{"compound": "CdTe₀.₂₅₇Se₀.₇₄₃", "space_group": "F4̄3m", "system": "disordered solid solution", "method": "r²SCAN+rVV10", "mean nearest-neighbour Cd–Te distance [angstrom]": 2.80, "mean nearest-neighbour Cd–Se distance [angstrom]": 2.65}
{"compound": "inverse spinel O₄SnZn₂", "space_group": "Imma", "system": "vacancy-mediated O self-diffusion, ion charge: -2, path: the easiest", "method": "r²SCAN on a learned potential's paths", "E_mig [eV]": 1.13}
{"compound": "monoclinic CrPtSe₄", "space_group": "C2/m", "method": "r²SCAN+rVV10", "Pt 5d partial density of states at the Fermi level per eV per Pt atom": 0.16, "Cr 3d partial density of states at the Fermi level per eV per Cr atom": 0.28, "Se 4p partial density of states at the Fermi level per eV per Se atom": 0.45}
{"compound": "rhombohedral BaIn₄IrPd₂", "space_group": "R3̄m", "method": "r²SCAN", "Drude plasma frequency [eV]": 4.38, "vF,rms [×10⁵ m/s]": 6.39, "ρ0 × λ [×10⁻¹⁶ Ω m²]": 17.6, "ωp,min [eV]": 2.45, "maximum plasma frequency [eV]": 5.08, "ρλ product along the best axis [×10⁻¹⁶ Ω m²]": 13.5}
{"compound": "monoclinic P₅Yb", "space_group": "P2₁", "method": "r²SCAN", "shear modulus [GPa]": 39.3, "Young's modulus [GPa]": 95.5, "Poisson ratio": 0.21, "density ρ [g/cm^3]": 4.54, "bulk modulus B [GPa]": 54.7, "A^U": 0.29}
{"compound": "NaCaCdInBr6", "space_group": "R3", "method": "MACE-MPA-0 (machine-learned potential)", "elastic constant C44 [GPa]": 8.46, "maximum phonon frequency at Γ (simulation cell) [cm-1]": 171.4, "mixing energy relative to NaCa₂InBr₆ and NaCd₂InBr₆ in the R3 structure [meV/atom]": 7.149, "νH": 0.340, "longitudinal sound velocity vl (polycrystalline) [km s⁻¹]": 2.841, "aggregate shear-wave velocity VS [km s⁻¹]": 1.399}
{"compound": "Nb4SiC2", "space_group": "Cmcm", "system": "(001) surface", "method": "r²SCAN", "γ_surf [J/m^2]": 2.47}
{"compound": "Ba2OI", "space_group": "Cmce", "method": "r²SCAN+rVV10", "Ba 5p orbital occupancy per atom": 5.9, "normalized first moment of the occupied Ba 5p projected density of states about EF [eV]": -14.27, "O 2p orbital occupancy per atom": 5.3, "normalized first moment of the occupied O 2p projected density of states about EF [eV]": -3.74, "I 5p orbital occupancy per atom": 5.7, "normalized first moment of the occupied I 5p projected density of states about EF [eV]": -4.90}
{"compound": "pre-perovskite O₃PbTi", "method": "r²SCAN", "calculated smallest direct gap [eV]": 2.64, "calculated band gap with SOC [eV]": 2.61}
{"compound": "cubic ZnGa₂O₄(100) grown on tetragonal BaTiO₃(100)", "method": "r²SCAN+rVV10", "minimum atom–atom distance between film and substrate [angstrom]": 1.85, "interface dipole [eV]": -0.127}
{"compound": "amorphous hafnium lutetium oxynitride (Lu/(Hf+Lu) = 0.36, N/(N+O) = 0.5)", "method": "r²SCAN+rVV10", "remark": "a learned potential made the glass", "density ρ [g/cm^3]": 9.85}
{"compound": "monoclinic CuGaLa₃", "space_group": "P2₁/m", "method": "r²SCAN", "mean net atomic charge of La from Bader analysis [e]": 0.85, "mean net atomic charge of Cu from Bader analysis [e]": -1.10, "mean net atomic charge of Ga from Bader analysis [e]": -1.43}
{"compound": "monoclinic CuMo₂O₈Sb", "space_group": "C2/c", "method": "r²SCAN", "√⟨u_a²⟩ of Sb at 298 K [angstrom]": 0.078, "r.m.s. amplitude of vibration of antimony parallel to the b axis at 298 K [angstrom]": 0.076, "rms vibrational amplitude of antimony in the c direction at 298 K [angstrom]": 0.092, "√⟨u_a²⟩ of O at 298 K [angstrom]": 0.089, "r.m.s. amplitude of vibration of oxygen parallel to the b axis at 298 K [angstrom]": 0.097, "rms vibrational amplitude of oxygen in the c direction at 298 K [angstrom]": 0.092}
{"compound": "tetragonal AlIr₃Mn₄(114)", "space_group": "I4̄m2", "method": "r²SCAN", "γ_surf [J/m^2]": 1.90}
{"compound": "rhombohedral ordered Mg₀.₅Cd₀.₅Br₂", "space_group": "R3̄m", "method": "HSE06", "calculated bandgap [eV]": 4.51}
{"compound": "orthorhombic MnS₄Ta", "space_group": "Pmn2₁", "method": "r²SCAN+rVV10", "electronic density of states at the Fermi level N(EF) [per eV per atom]": 0.31}